When monoclinic Fe5O8 (C2/m, #12) is calculated with r2SCAN+U, the magnetic moment is 4.00 μB per formula unit.
We ran r²SCAN on orthorhombic CsCu(BF4)F2 (Cmcm, #63) (remark: the magnetic order is undecided) and found that its total magnetic moment is 1.00 μB per formula unit.
When monoclinic La8Ni2Cr2O17 (C2, #5) is calculated with PBE+U (remark: another spin order may be lower), the total magnetic moment is 10.00 μB per formula unit.
When triclinic Sr3LaFe2Ta2O12 (P1, #1) is calculated with r2SCAN+U, the total magnetic moment is 0.00 μB/formula unit.
We ran r2SCAN+rVV10 on hexagonal In2GaFeTe6 (P-6m2, #187) (remark: another spin order may be lower) and found that its magnetic moment per formula unit is 3.48 μB.
We ran MS0 on tetragonal MoTlOF2 (P4/mmm, #123) (remark: doubtful; another spin order may be lower) and found that its magnetic moment is 1.02 μB per formula unit.
We ran r²SCAN on UReB4 (P-6) (remark: the magnetic order is undecided) and found that its net magnetic moment is 0.00 μB/formula unit.
When RbCuMnTe2 (F222) is calculated with HSE (remark: another spin order may be lower), the magnetic moment per formula unit is 5.0 μB.
When tetragonal LaTiGe (P4/nmm, #129) is calculated with PBEsol+SOC (remark: doubtful), the magnetic moment per formula unit is 0.13 μB.
When hexagonal LiWN2 (P63/mmc, #194) is calculated with GGA-PBE, the total spin moment is 0.00 μB per formula unit.
When Ca2MnO3 (Immm) is calculated with BEEF-vdW (remark: other calculations of this phase find no net moment), the total spin moment per formula unit is 3.45 μB.
When trigonal Cu2RuO4 (P-3m1, #164) is calculated with r²SCAN, the magnetic moment per formula unit is 1.1 μB.
When cubic Hg7P4Cl6 (Pa-3, #205) is calculated with r2SCAN+rVV10, the magnetic moment is 0.00 μB per formula unit.
We ran HSE on CrPS3Te (C2/m) (remark: other calculations of this phase find no net moment) and found that its magnetic moment is 3.0 μB/formula unit.
When orthorhombic TiV2C (Cmcm, #63) is calculated with r²SCAN, the magnetic moment is 0.00 μB/formula unit.
We ran r²SCAN on tetragonal Ta5Mn4Fe (P4/mmm, #123) and found that its magnetic moment is 0.76 μB per formula unit.